DFT results

compound; space group; system; theory; result
Cu6Au8Ga; R-3; -; r²SCAN; "imaginary part of the interband dielectric function at 0.5 eV 153; imaginary part of the interband dielectric function at 0.75 eV 58; imaginary part of the interband dielectric function at 1 eV 30; imaginary part of the interband dielectric function at 1.25 eV 15; imaginary part of the interband dielectric function at 1.5 eV 8.6; imaginary part of the interband dielectric function at 2 eV 7.0"
Zr3PdCu2Al3; P-62m; -; HSE12s+SOC; volume per atom 17.0 Å^3/atom
SeO2; P212121; electrons in the conduction band; r2SCAN with spin–orbit coupling; "Seebeck coefficient S at T = 300 K and doping concentration 1e+18 cm⁻³ -663 μV/K; Seebeck coefficient S at T = 300 K and doping concentration 1e+19 cm⁻³ -466 μV/K; Seebeck coefficient S at T = 300 K and doping concentration 1e+20 cm⁻³ -274 μV/K; Seebeck coefficient S at T = 300 K and doping concentration 1e+21 cm⁻³ -114 μV/K"
Y7Ru2Te2; Imm2; -; r²SCAN; volume per atom 27.0 Å^3/atom
Mg3ZnV8O16; C2; T = 300 K; r2SCAN+U; "100 × F_cubic/F_harmonic at classical thermal displacements 16; 4ph percentage of the scattering rate of heat-carrying modes 3; off-diagonal contribution to lattice thermal conductivity in percent 2"
Nb6RuPd; Pm-3; (110) surface, terminated by half a layer of Nb over 2 Nb and RuPd; r²SCAN; surface energy γ 2.77 J/m2
kesterite Cu2ZnGeS4; I-4; N on S's site; r2SCAN with HSE06 band edges; "ε(0/-) − Ev 0.10 eV; Ec − ε(0/-) 1.81 eV"
Ti2WAl3; Cmmm; -; r²SCAN; volume per atom 15.6 Å^3/atom